Computed values

| formula | space group | method | result |
|---|---|---|---|
| CaMg$_{14}$Si | Amm2 | r2SCAN | energy above hull 107 meV/atom; cohesive energy 1.91 eV/atom; states at Fermi level 0.42 per eV per atom; unenhanced Sommerfeld coefficient 15.8 mJ/(mol K²); density 1.86 g/cm³ |
| VW$_3$ | Fm$\bar{3}$m | r2SCAN | energy above hull 0.0 meV/atom; cohesive energy 7.24 eV/atom; states at Fermi level 0.39 per eV per atom; unenhanced Sommerfeld coefficient 3.72 mJ/(mol K²); density 16.44 g/cm³; formation energy with spin-orbit coupling -0.081 eV/atom |
| NbW$_2$Mo$_8$ | C2/m | r2SCAN | energy above hull 4 meV/atom; cohesive energy 6.17 eV/atom; states at Fermi level 0.46 per eV per atom; unenhanced Sommerfeld coefficient 11.9 mJ/(mol K²); density 11.68 g/cm³; formation energy with spin-orbit coupling -0.034 eV/atom |
| ZrIrPtCu | Pmmm | r2SCAN | energy above hull 27 meV/atom; cohesive energy 6.35 eV/atom; states at Fermi level 0.21 per eV per atom; unenhanced Sommerfeld coefficient 2.00 mJ/(mol K²); density 14.7 g/cm³; formation energy with spin-orbit coupling -0.733 eV/atom |